Computed values

compound  symmetry  method  result
monoclinic In5GaN5As  Cm, #8  PET-MAD-S 1.6 (machine-learned potential)  volume of the conventional unit cell 395.0 Å³; number of atoms in the cell 24
tetragonal Sr2HfZrO6  P4/mmm, #123  PBEsol  volume of the conventional unit cell 139.7 Å³; number of atoms in the cell 10
cubic Zn3Cd  Pm-3m, #221  MACE-MPA-0 (machine-learned potential)  volume of the conventional unit cell 68.00 Å³; number of formula units Z 1
tetragonal LuScO2S  P4mm, #99  WC  volume of the conventional unit cell (Z = 1) 81.36 Å³
trigonal Mg3Zn3TeSe5  P31m, #157  PBEsol  volume of the conventional unit cell 302.5 Å³; number of atoms in the cell 12
rhombohedral Hf2NbN2  R-3m, #166  r2SCAN  volume of the conventional unit cell (hexagonal axes) 202.2 Å³; number of atoms in the cell 15
K4SeS  R-3m  r2SCAN+rVV10  volume of the conventional unit cell (hexagonal axes) 631.1 Å³; number of formula units Z 3; volume per atom 35.06 Å³
ZrMoSi4  Cmme  optB88-vdW  volume of the conventional unit cell (24 atoms) 373.0 Å³
tetragonal TiNi2Zn  P4/mmm, #123  HSE06  volume of the conventional unit cell 50.54 Å³; number of formula units Z 1
orthorhombic Ti  Cccm, #66  OFR2  volume of the conventional unit cell (12 atoms) 202.7 Å³
Sc3Pt2Al  Immm  HSE06  volume of the conventional unit cell 227.1 Å³; number of formula units Z 2; volume per atom 18.93 Å³
tetragonal Mg2Hf2Pd  I4/mmm, #139  HISS  volume of the conventional unit cell (10 atoms) 205.1 Å³; volume per atom 20.51 Å³
orthorhombic In3AlSb4  Pmm2, #25  PBEsol  volume of the conventional unit cell 262.6 Å³; number of formula units Z 1
trigonal CGeSi4  P3m1, #156  GFN1-xTB (tight binding)  volume of the conventional unit cell 226.0 Å³; number of atoms in the cell 12
monoclinic CdMnTe2  Cm, #8  PET-OMat-S (machine-learned potential)  volume of the conventional unit cell (Z = 2) 272.8 Å³
cubic PbZn3S4  P-43m, #215  MS2  volume of the conventional unit cell 184.2 Å³; number of formula units Z 1; volume per atom 23.03 Å³
MgZn5Se6  P3m1  SevenNet-0 (machine-learned potential)  volume of the conventional unit cell 290.6 Å³; number of formula units Z 1
MnZnCl2  C2/m  WC  volume of the conventional unit cell (Z = 2) 163.9 Å³
cubic PbNiO3  Fd-3m, #227  r2SCAN  volume of the conventional unit cell (Z = 16) 946.4 Å³
hexagonal Ba2AuCuAs2  P-6m2, #187  PET-MAD-S 1.6 (machine-learned potential)  volume of the conventional unit cell 158.5 Å³; number of atoms in the cell 6
monoclinic PdAg2Au2  C2/m, #12  r2SCAN  volume of the conventional unit cell 168.2 Å³; number of formula units Z 2
Zr2InGa  P4/mmm  r2SCAN  volume of the conventional unit cell 81.15 Å³; number of formula units Z 1
rhombohedral AgInGe2O6  R-3, #148  SevenNet-0 (machine-learned potential)  volume of the conventional unit cell (hexagonal axes) 435.5 Å³; number of atoms in the cell 30
AuCu3Al2  I41/amd  r2SCAN  volume of the conventional unit cell 322.0 Å³; number of atoms in the cell 24; volume per atom 13.42 Å³
Heusler Pd2HfAl  Fm-3m  revPBE+D3  volume of the conventional unit cell 253.6 Å³; number of atoms in the cell 16
orthorhombic TaW5B2H  Amm2, #38  r2SCAN  volume of the conventional unit cell (18 atoms) 219.2 Å³
Ag5Bi4Se4S5  I4/mmm  r2SCAN+rVV10  volume of the conventional unit cell (36 atoms) 817.2 Å³
monoclinic K2RbAg3O6  P2/m, #10  SevenNet-l3i5 (machine-learned potential)  volume of the conventional unit cell 212.2 Å³; number of formula units Z 1
NaMn2F6  P42nm  r2SCAN+U  volume of the conventional unit cell (Z = 2) 232.7 Å³; volume per atom 12.93 Å³
orthorhombic BaAg2Zn2  Fmmm, #69  HSE06  volume of the conventional unit cell (20 atoms) 481.8 Å³
rhombohedral GeSi6C6Sn  R3m, #160  MACE-MPA-0 (machine-learned potential)  volume of the conventional unit cell (hexagonal axes) 521.6 Å³; number of formula units Z 3
Ta6Cr7  R-3m  r2SCAN  volume of the conventional unit cell (hexagonal axes) 567.5 Å³; number of formula units Z 3